DFT results

With r²SCAN+rVV10, we obtain for amorphous indium tungsten oxide (In₀.₉₁W₀.₀₉O₁.₆₃₅) (remark: a learned potential made the glass) a density of 7.01 g/cm³.

Calculations on monoclinic BaSiP₂O₈ in C2/m, No. 12 with r²SCAN+rVV10 yield a density of 4.00 g/cm³, an energy above competing phases of -31 meV/atom and a cohesive energy of 5.96 eV/atom.

Calculations on cubic Be₄TeO₃ in P4̄3m, No. 215 with DFT (r2SCAN) yield a density of 4.226 g/cm³, a mean distance to the nearest neighbour of 1.860 Å, a lattice constant a of 4.365 Å, a mean distance from Te to its 4 nearest neighbours of 2.166 Å and a mean distance from O to its 4 nearest neighbours of 1.817 Å.

Calculations on monoclinic Ba₂O₃ in C2/m, No. 12 with DFT (r2SCAN) yield a density of 5.63 g/cm³ and a cohesive energy of 4.87 eV/atom.